Task: estimate the r2SCAN meta-GGA result for a Mg15MoSi16O48(111) slab [Cm].
Answer: surface energy 1.01 J/m2

Task: estimate the r2SCAN meta-GGA result for a silicon nitride imide(201) slab [Cmc2_1].
Answer: surface energy 2.21 J/m2

Task: estimate the r2SCAN meta-GGA result for the (100) surface of Ca2CrRe2O12 [Pbcn] (no spin).
Answer: surface energy 0.19 J/m2

Q: What does r2SCAN+rVV10 give for a cobalt(II) fluoride(111) slab [Pbcn]?
A: The surface energy is 0.81 J/m2.